DFT results

1. Au2 Ca8 Mg1 (C2/m, No. 12): r²SCAN E_above_hull 42 meV/atom, cohesive energy of the solid 2.63 eV/atom, DOS at E_F 0.70 per eV per atom, Sommerfeld constant without mass enhancement 18.0 mJ/(mol K²), mass density 3.31 g/cm^3, ΔE_f with SOC -0.351 eV/atom
2. Ag3Sn:Ni (9 Ni_Ag per 18 Ag sites): r²SCAN (remark: it fails the test of stability) relative volume of formation -10.5 %, formation enthalpy -0.00204 eV/atom, signed distance to the convex hull of competing phases (negative if stable) 0.17 eV/atom
3. SrY4Se5 (R-3m): r²SCAN+rVV10 E_above_hull 7 meV/atom, cohesive energy of the solid 5.39 eV/atom, DOS at E_F 0.38 per eV per atom, Sommerfeld constant without mass enhancement 8.9 mJ/(mol K²), mass density 5.63 g/cm^3
4. (110)-oriented Ag1 Cu1 In8 Ni2 surface (P422, No. 89), film 4.6 angstroms in thickness: PBEsol+DMFT γ 17.78 mJ/(mol K²)
5. Ba8 In1 Sn2 (Immm, No. 71): r²SCAN E_above_hull 97 meV/atom, cohesive energy of the solid 2.74 eV/atom, DOS at E_F 0.44 per eV per atom, Sommerfeld constant without mass enhancement 11.3 mJ/(mol K²), mass density 4.94 g/cm^3, ΔE_f with SOC -0.451 eV/atom
6. Au2 Ca1 Sb2 Sr1 (P-3m1, No. 164): r²SCAN+rVV10 E_above_hull 2 meV/atom, cohesive energy of the solid 3.85 eV/atom, DOS at E_F 0.04 per eV per atom, Sommerfeld constant without mass enhancement 0.54 mJ/(mol K²), mass density 8.04 g/cm^3, ΔE_f with SOC -0.958 eV/atom
7. B1 Fe5 Ge2 (I4/mcm, No. 140): PBEsol+DMFT γ 88.80 mJ/(mol K²)
8. Sb3 Se1 Sn4 (Cmmm, No. 65): r²SCAN+rVV10 E_above_hull 38 meV/atom, cohesive energy of the solid 3.21 eV/atom, DOS at E_F 0.36 per eV per atom, Sommerfeld constant without mass enhancement 6.72 mJ/(mol K²), mass density 6.85 g/cm^3, ΔE_f with SOC -0.089 eV/atom
9. Co1 Mn1 Pt6 (P4/mmm, No. 123): r²SCAN E_above_hull 2 meV/atom, cohesive energy of the solid 5.57 eV/atom, DOS at E_F 0.85 per eV per atom, Sommerfeld constant without mass enhancement 16.00 mJ/(mol K²), mass density 18.11 g/cm^3, ΔE_f with SOC -0.301 eV/atom
10. Sc5 Zr1 (Cm, No. 8): r²SCAN E_above_hull 9 meV/atom, cohesive energy of the solid 4.30 eV/atom, DOS at E_F 0.90 per eV per atom, Sommerfeld constant without mass enhancement 12.66 mJ/(mol K²), mass density 3.56 g/cm^3
11. (100)-oriented B1 Fe1 Sr1 surface (P4/nmm, No. 129), film 9.2 angstroms in thickness: PBEsol+DMFT γ 11.643 mJ/(mol K²)
12. Ac1 S8 Ti4 (R-3m, No. 166): r²SCAN E_above_hull 17 meV/atom, cohesive energy of the solid 5.29 eV/atom, DOS at E_F 0.53 per eV per atom, Sommerfeld constant without mass enhancement 16.4 mJ/(mol K²), mass density 3.82 g/cm^3, ΔE_f with SOC -1.762 eV/atom
13. O2 S1 Sc2 (P63/mmc, No. 194): r²SCAN, harmonic, at constant volume harmonic heat capacity at 298 K by r2SCAN 99.5 J/(mol K)
14. Ga2 Nb1 Ni9 (P4/mmm, No. 123): r²SCAN E_above_hull 0.0 meV/atom, cohesive energy of the solid 4.80 eV/atom, DOS at E_F 0.49 per eV per atom, Sommerfeld constant without mass enhancement 13.8 mJ/(mol K²), mass density 9.26 g/cm^3
15. Mo1 O2 Sn1 (P2/c, No. 13): r²SCAN+U+rVV10 C_V at 50 K 20.8 J/(mol K), C_V at 100 K 40.8 J/(mol K), C_V at 200 K 68.8 J/(mol K), C_V at 298 K 82.4 J/(mol K), C_V at 600 K 94.8 J/(mol K), C_V at 1000 K 98.0 J/(mol K)
16. AuSn2:Pb (3 Pb_Sn per 16 Sn sites): r²SCAN relative volume of formation 2.49 %, formation enthalpy -0.140 eV/atom, signed distance to the convex hull of competing phases (negative if stable) 0.016 eV/atom
17. ilmenite-type NiMnO3: r²SCAN+U, quasi-harmonic to first order, at constant pressure, with the electrons' part, if any C_p(300 K) from r2SCAN+U 90.5 J/(mol K)
18. LiTl3Mo2O8 (P63mc): r²SCAN vibrational entropy S_vib at T = 50 K 112 J/(mol K), vibrational entropy S_vib at T = 100 K 214 J/(mol K), vibrational entropy S_vib at T = 200 K 360 J/(mol K), vibrational entropy S_vib at T = 298 K 463 J/(mol K), vibrational entropy S_vib at T = 600 K 675 J/(mol K), vibrational entropy S_vib at T = 1000 K 844 J/(mol K)
19. CrB-type YSi: r²SCAN specific heat c at T = 300 K 0.401 J g⁻¹ K⁻¹, electronic heat capacity 0.6 J/(mol K)
20. Sc5 Te3 (P63/mcm, No. 193): r²SCAN E_above_hull 110 meV/atom, cohesive energy of the solid 4.29 eV/atom, DOS at E_F 0.55 per eV per atom, Sommerfeld constant without mass enhancement 10.40 mJ/(mol K²), mass density 5.54 g/cm^3, ΔE_f with SOC -0.910 eV/atom
21. As4 Cd1 In2 Si1 (I-42m, No. 121): r²SCAN+rVV10 vibrational entropy S_vib at T = 50 K 44.0 J/(mol K), vibrational entropy S_vib at T = 100 K 110.4 J/(mol K), vibrational entropy S_vib at T = 200 K 214.4 J/(mol K), vibrational entropy S_vib at T = 298 K 285.6 J/(mol K), vibrational entropy S_vib at T = 600 K 420.0 J/(mol K), vibrational entropy S_vib at T = 1000 K 520.8 J/(mol K)
22. Cu1 Si1 Ta1 (Imma, No. 74): r²SCAN E_above_hull 33 meV/atom, cohesive energy of the solid 5.91 eV/atom, DOS at E_F 0.12 per eV per atom, Sommerfeld constant without mass enhancement 0.87 mJ/(mol K²), mass density 11.3 g/cm^3, ΔE_f with SOC -0.402 eV/atom
23. Ti4AgIn (Cmmm): r²SCAN, harmonic upper edge divided by lower edge of the lowest-frequency gap in the r2SCAN phonon spectrum (set to 1 without a gap) 1, E_ZPE (r2SCAN) 33.7 meV/atom, vibrational entropy S_vib at 298 K (r2SCAN) 187.2 J/(mol K)
24. Au3 Bi4 Pd2 (C2/m, No. 12): r²SCAN E_above_hull 90 meV/atom, cohesive energy of the solid 3.14 eV/atom, DOS at E_F 0.38 per eV per atom, Sommerfeld constant without mass enhancement 8.10 mJ/(mol K²), mass density 13.04 g/cm^3, ΔE_f with SOC -0.019 eV/atom
25. Au2 La1 (P6/mmm, No. 191): r²SCAN E_above_hull 0.0 meV/atom, cohesive energy of the solid 4.48 eV/atom, DOS at E_F 0.72 per eV per atom, Sommerfeld constant without mass enhancement 5.10 mJ/(mol K²), mass density 12.13 g/cm^3, ΔE_f with SOC -0.901 eV/atom
26. SrAuAl6 (P4/mmm): r²SCAN E_above_hull 5 meV/atom, cohesive energy of the solid 3.69 eV/atom, DOS at E_F 0.21 per eV per atom, Sommerfeld constant without mass enhancement 4.00 mJ/(mol K²), mass density 4.54 g/cm^3, ΔE_f with SOC -0.356 eV/atom
27. Al1 Rh1 Ta1 Zn1 (F-43m, No. 216): PBEsol+DMFT γ 5.972 mJ/(mol K²)
28. As3 Sb1 (Pmmn, No. 59): r²SCAN cohesive energy of the solid 2.75 eV/atom, DOS at E_F 0.07 per eV per atom, Sommerfeld constant without mass enhancement 0.64 mJ/(mol K²), mass density 5.89 g/cm^3, ΔE_f with SOC 0.039 eV/atom
29. Li3 O6 Pt1 Zn2 (C2/m, No. 12): r²SCAN E_above_hull 19 meV/atom, cohesive energy of the solid 4.06 eV/atom, DOS at E_F 0.41 per eV per atom, Sommerfeld constant without mass enhancement 11.5 mJ/(mol K²), mass density 6.55 g/cm^3, ΔE_f with SOC -1.540 eV/atom
30. a-In–Zn–Sn–O (30.8 at.% In, 7.8 at.% Zn, 2.5 at.% Sn and 58.9 at.% O): r²SCAN+rVV10 (remark: a learned potential made the glass) vibrational entropy at 300 K 2.71 k_B per atom, zero-point energy 59.7 meV/atom
31. B1 C1 Sc1 (Immm, No. 71): r²SCAN E_above_hull 123 meV/atom, cohesive energy of the solid 6.53 eV/atom, DOS at E_F 0.11 per eV per atom, Sommerfeld constant without mass enhancement 0.75 mJ/(mol K²), mass density 4.17 g/cm^3
32. amorphous Sb40S50Te10: r²SCAN+rVV10 (remark: a learned potential made the glass) vibrational entropy at 300 K 4.74 k_B per atom, zero-point energy 29.3 meV/atom